First-principles data

formula & symmetry & functional & result \\
\hline
NiCo$_{2}$ & I4/mmm, no. 139 & DFT-PBEsol & unit cell volume 62.27 Å³; number of formula units Z 2; volume per atom 10.38 Å³ \\
RuMnGdSi$_{2}$ & I$\bar{4}$m2, no. 119 & DFT-PBEsol & cell volume 159.8 Å³; number of atoms in the cell 10 \\
Ir$_{2}$VTaO$_{8}$ & Immm, no. 71 & DFT-r2SCAN & cell volume V (24 atoms) 259.2 Å³ \\
Ga$_{3}$NiY$_{4}$ & Pmm2, no. 25 & DFT-r2SCAN & unit cell volume (8 atoms) 183.8 Å³ \\